Calculated properties

r²SCAN+U predicts that LiCuO2 (C2/m) (temperature: 300) has a r²SCAN+U Boltzmann transport lattice thermal conductivity κ$_{lat}$ along [001] at 300 K of 6.32 W m⁻¹ K⁻¹.